Simulation summary

We ran r2SCAN+SOC on Sc2TiNi9 (P4/mmm) and found that its spin-only saturation magnetization μ₀M_s is 0.08 T.